Computed values

SnCSi (P3m1, #156) by hybrid DFT (HSE06) (remark: without LO-TO splitting) -> highest phonon wavenumber at q = 0 (without LO–TO splitting) 687 1/cm
Zr2NbSb (Ama2, #40) by DFT (r2SCAN) -> E_f -0.39 eV atom⁻¹
CaInIrO6 (P-31c) by DFT (r2SCAN) -> electronic density of states at the Fermi level N(EF) 0.37 per eV per atom
ordered Hg0.5Cd0.5O(100) (C2/m, #12), O termination above HgCd, from the bulk band edges by hybrid DFT (HSE06) -> surface electron affinity (EA) 4.70 eV